Computed values

[DFT (PBEsol)] ZrHgS3 (R-3c, #167): volume of the unit cell (hexagonal axes, 30 atoms) = 664.7 Å³
[vdW-DF2] Ag4PdSr (F-43m, #216): volume of the unit cell (24 atoms) = 549.9 Å³, volume per atom = 22.91 Å³
[DFT (PBEsol)] Ti3MoN2 (Imm2): volume of the unit cell = 146.3 Å³, number of formula units Z = 2
[MACE-MPA-0 (machine-learned potential)] Zr8Pd (I4/mmm): volume of the unit cell (Z = 2) = 397.2 Å³
[DFT (r2SCAN)] IrMgGd2O6 (P21/c, #14): volume of the unit cell = 233.6 Å³, number of formula units Z = 2, volume per atom = 11.68 Å³
[PET-MAD-S 1.6 (machine-learned potential)] MgAgCaSr (P21/m, #11): volume of the unit cell = 257.1 Å³, number of atoms in the cell = 8
[rigid-ion Morse (force field)] GeO2 (P63/mmc, #194): volume of the unit cell = 249.6 Å³, number of atoms in the cell = 12
[hybrid DFT (HSE06)] Ba2CaTeO6 (Fm-3m): volume of the unit cell = 592.5 Å³, number of formula units Z = 4
[DFT (r2SCAN)] Ca2EuP2 (P-3m1): volume of the unit cell (5 atoms) = 138.2 Å³
[r2SCAN+rVV10] TbCe2Cs3S6 (C2/m, #12): volume of the unit cell = 734.2 Å³, number of atoms in the cell = 24, volume per atom = 30.59 Å³
[DFT (PBEsol)] Mg3ZnTe2Se2 (Cmmm): volume of the unit cell = 362.4 Å³, number of atoms in the cell = 16
[DFT (r2SCAN)] D019 Rh3Mo (P63/mmc, #194): volume of the unit cell (8 atoms) = 112.0 Å³, volume per atom = 14.00 Å³
[DFT (r2SCAN)] Si2CN4 (Aea2): volume of the unit cell = 369.3 Å³, number of formula units Z = 4, volume per atom = 13.19 Å³
[r2SCAN+rVV10] CaOHBr (P63mc, #186): volume of the unit cell = 135.9 Å³, number of formula units Z = 2
[PET-OMat-S (machine-learned potential)] ZnPtTi (P4mm, #99): volume of the unit cell = 91.59 Å³, number of atoms in the cell = 6
[DFT (PBEsol)] ordered Mg0.5Cd0.25Zn0.25Se (C2/m, #12): volume of the unit cell = 325.7 Å³, number of atoms in the cell = 16, volume per atom = 20.36 Å³
[optB86b-vdW] Ni12LaB6 (Cmc21, #36): volume of the unit cell (76 atoms) = 779.0 Å³
[r2SCAN+rVV10] Zr4TeSe7 (P3m1, #156): volume of the unit cell = 317.8 Å³, number of formula units Z = 1, volume per atom = 26.48 Å³
[hybrid DFT (HSE06)] Pd7V (Fm-3m, #225): volume of the unit cell = 480.5 Å³, number of atoms in the cell = 32
[r2SCAN+rVV10] FeB-type LaSi: volume of the unit cell (Z = 4) = 205.0 Å³
[DFT (r2SCAN)] Sr2P (R-3m, #166): volume of the unit cell (hexagonal axes, Z = 3) = 374.0 Å³, volume per atom = 41.56 Å³
[r2SCAN+rVV10] NbS3-I (P-1): volume of the unit cell (Z = 4) = 307.4 Å³, volume per atom = 19.21 Å³
[PET-OMAD-S (machine-learned potential)] Ca2N (R-3m, #166): volume of the unit cell (hexagonal axes, 9 atoms) = 223.1 Å³
[r2SCAN+rVV10] Tl2ZrTe3 (P21/m): volume of the unit cell = 396.6 Å³, number of formula units Z = 2